Calculated properties

With rVV10, we obtain for a 2D sheet of ScPoBr (space group Pmmn) (1 ML) a cleaving energy of 0.3 J/m².
Calculations on Cr4Ru (space group I4/m) with PET-OMAD-S (machine-learned potential) yield a lowest optical-branch frequency at the BZ center (negative for an imaginary mode) of 157.0 cm⁻¹.
With phonons at Γ and the response to a field (r2SCAN), we obtain for Ra2HgSn (space group Fm-3m) (temperature: 600, bands: hse06, carriers: holes, doping: 19) an AMSET input static dielectric constant ε0 of 49.8 and an effective polar optical phonon energy of 9 meV.
Calculations on recoil-free γ-ray resonance absorption by iridium-193 in Na2YIrO6 (space group P2_1/c) with r2SCAN meta-GGA yield an isomer shift at Ir nuclei with respect to a metallic Ir absorber of 1.66 mm/s.